First-principles data

According to r2SCAN+rVV10, CuAlSn in F-43m has a formation energy of -0.05 eV/atom. According to LDA, Mo2VSe2Te4 in P3m1 (remark: doubtful: it includes the strain energy of another functional's geometry) has a formation energy of -0.35 eV/atom. At the PBEsol level, TaIrO4 in Pmn2_1 shows a formation energy of -1.84 eV/atom. According to r2SCAN, Ga2AlPSb2 in P3m1 has a formation energy of -0.26 eV/atom. At the PET-OMAD-S (machine-learned potential) level, Pd2PtAl in P4/mmm shows a formation energy of -0.58 eV/atom. According to r2SCAN-L, Ru8Al in I4/mmm (remark: doubtful: it includes the strain energy of another functional's geometry) has a formation energy of 0.28 eV/atom. At the r2SCAN level, Sc4Mg3In2 in P-3m1 shows a formation energy of -0.28 eV/atom. At the r2SCAN+rVV10 level, siderite (FeCO3) in R-3c shows a formation energy of -1.48 eV/atom. In experiments on it, the formation enthalpy is -744 kJ/mol (siderite, 298 K). According to r2SCAN+rVV10, Ba6Bi2AsS in P2_1/c has a formation energy of -1.39 eV/atom. At the r2SCAN level, Cu5Zn7Ga in Imm2 shows a formation energy of -0.04 eV/atom. According to r2SCAN, Zn5Ga2Al2 in Imma has a formation energy of 0.11 eV/atom. According to r2SCAN+rVV10, W2SnS4Se2 in P3m1 has a formation energy of -0.54 eV/atom. According to r2SCAN+U, LiCeO2 in P2_1/c has a formation energy of -3.12 eV/atom. According to HSE06, lambda-Ta2O5 has a formation energy of -2.92 eV/atom. Experiment gives Ta2O5 (phase not stated) a formation enthalpy of -2060 kJ/mol. At the r2SCAN level, AgInTeS4 in Imma shows a formation energy of -0.29 eV/atom. According to r2SCAN+rVV10, Rb3CeP2Se8 in P2_1/c has a formation energy of -1.08 eV/atom.